[DFT (PBE)] Pb2HgSe3 (#71): unit-cell volume = 338.6 Å³, number of atoms in the cell = 12, volume per atom = 28.22 Å³
[DFT-LDA] ScZrTi2P2 (#107): unit-cell volume (Z = 2) = 187.2 Å³, volume per atom = 15.60 Å³
[DFT (PBEsol)] HfVTa4Si4 (#83): unit-cell volume = 153.6 Å³, number of atoms in the cell = 10
[r2SCAN meta-GGA] Tb3Co7Be2 (#166): unit-cell volume (hexagonal axes, Z = 3) = 504.0 Å³
[optB88-vdW] SnGeSSe (#59): unit-cell volume = 204.7 Å³, number of atoms in the cell = 8
[r2SCAN meta-GGA] SrCu2SnSe4 (Ama2): unit-cell volume = 804.2 Å³, number of formula units Z = 4
[SevenNet-0 (machine-learned potential)] FeCuGa2 (#123): unit-cell volume (4 atoms) = 51.91 Å³
[WC] KAlSeS (#5): unit-cell volume (Z = 4) = 509.8 Å³
[SCAN] WRh7 (#225): unit-cell volume = 439.7 Å³, number of atoms in the cell = 32
[r²SCAN+U+rVV10] CoMnBr4 (#12): unit-cell volume (Z = 2) = 310.1 Å³
[DFT (PBEsol)] LaPtGe2Si (I4mm): unit-cell volume (10 atoms) = 191.6 Å³
[r²SCAN+D4] Sr2As (I4/mmm): unit-cell volume = 389.0 Å³, number of formula units Z = 4
[r²SCAN+SOC] MoRh6Si (#123): unit-cell volume (Z = 1) = 109.3 Å³, volume per atom = 13.66 Å³
[SevenNet-l3i5 (machine-learned potential)] PbN3Br (#11): unit-cell volume = 194.5 Å³, number of formula units Z = 2, volume per atom = 19.45 Å³
[PBE+D3(BJ)] HgPbSe2 (#156): unit-cell volume = 137.5 Å³, number of atoms in the cell = 4, volume per atom = 34.38 Å³
[HSE06 hybrid DFT] Ag3AsO4 (silver(I) arsenate) (#161) (remark: doubtful): unit-cell volume (hexagonal axes) = 711.7 Å³, number of atoms in the cell = 48